According to LAK, CsHoZnTe3 [Cmcm] has a volume of the unit cell (24 atoms) of 909.6 Å³ and a volume per atom of 37.90 Å³.
At the PBE level, B2 NiGa [Pm-3m] shows a cell volume V (2 atoms) of 24.86 Å³.
At the PBEsol level, MgPt3O6 [Cmmm] shows a volume of the conventional unit cell (Z = 2) of 222.1 Å³.
At the HSE12s level, CuCo3Al2 [P4/mmm] (remark: doubtful: the cell isn't fully relaxed) shows a cell volume V (Z = 1) of 76.93 Å³.
At the r2SCAN+rVV10 level, AgAuF6 [Ia-3] shows a cell volume of 825.0 Å³, a number of atoms in the cell of 64 and a volume per atom of 12.89 Å³.
According to r2SCAN+U, Sr2PuRuO6 [P21/c] has a unit cell volume of 278.2 Å³ and a number of formula units Z of 2.
At the PBEsol level, Y2AlSi [P21/m] shows a cell volume V of 182.5 Å³ and a number of formula units Z of 2.
At the PBEsol level, famatinite-type InGa3P4 [I-42m] shows a volume of the unit cell of 341.0 Å³ and a number of formula units Z of 2.
At the MACE-MPA-0 (machine-learned potential) level, IrCo3 [Pmm2] shows a unit cell volume of 47.84 Å³ and a number of formula units Z of 1.
According to HSE06, Ba2SrSnO [P4/mmm] has a unit cell volume (5 atoms) of 154.6 Å³.
According to PET-OMat-S (machine-learned potential), InGaSb2 [P3m1] has a unit cell volume of 133.4 Å³ and a number of atoms in the cell of 4.
At the r²SCAN level, Zr3CO [R-3] shows a unit cell volume (hexagonal axes) of 447.4 Å³ and a number of formula units Z of 6.
According to r²SCAN, Mn3Cu2 [I4/mmm] has a unit-cell volume of 133.5 Å³ and a number of formula units Z of 2.
According to r2SCAN+rVV10, Sr(IO3)2 [Aea2] has a unit cell volume of 552.6 Å³ and a number of formula units Z of 4.
At the PBEsol level, CrTiWN3 [P3m1] (remark: doubtful) shows a unit cell volume of 109.8 Å³ and a number of formula units Z of 2.
According to r2SCAN+D3(BJ), C12H14N2O2Se4 [P21/c] has a volume of the unit cell of 784.7 Å³ and a number of formula units Z of 2.